Computed values

[DFT-PBEsol] MnCuPt₈Pd₆ in Cmmm (remark: another spin order may be lower): magnetic moment = 4.52 μB per formula unit
[DFT-r2SCAN] Ta₄Mn in R3̄m: net moment per formula unit = 0.00 μB
[r2SCAN+U] manganese oxyhydroxide in P1: magnetic moment = 0.00 μB/formula unit
[DFT-PBE] Mn₃Co₃Sn₂ in P4̄m2 (remark: another spin order may be lower): magnetic moment = 12.34 μB/formula unit
[DFT-r2SCAN] UGeSe in I4/mmm (remark: other calculations of this phase find no net moment): magnetic moment = 2.29 μB/formula unit
[DFT-r2SCAN] Zr₃Al in Pm3̄n (remark: the magnetic order is undecided): total magnetic moment per formula unit = 0.38 μ_B
[EV93] Na₂Fe₂OSe₂ in I4/mmm (remark: other calculations of this phase find no net moment): total magnetic moment per formula unit = 8.00 μB
[DFT-r2SCAN] YWN3 in Pnma: net magnetic moment = 0.00 μB/formula unit
[DFT-r2SCAN] V₅Cr in Cmmm: magnetic moment = 0.92 μB/formula unit
[r2SCAN+rVV10] Ce₃TaO₄Cl₆ in P6₃/m (remark: the magnetic order is undecided): magnetic moment per formula unit = 0.00 μB
[r2SCAN+rVV10] Ac₄Si₃ in I4̄3d: net moment per formula unit = 0.00 μB
[DFT-r2SCAN] V4Rh3Pt2 in C2/m: total spin moment = 0.00 μB/formula unit
[DFT-r2SCAN] scandium aluminate in Pbcn: net magnetic moment = 0.00 μB per formula unit
[DFT-r2SCAN] LaTiVO₆ in Pna2₁: magnetic moment = 0.00 μB/formula unit
[DFT-HSE06] MnZn₁₂ in Im3̄ (remark: another spin order may be lower): total magnetic moment = 3.83 μB per formula unit
[DFT-r2SCAN] lithium bismuthide in Pm3̄n: net moment per formula unit = 0.00 μB